{"formula": "Sb1 Sn1 V6", "sg": "Pm-3, No. 200", "xc": "HSE06", "unit cell volume [Å³]": 117.2, "number of formula units Z": 1}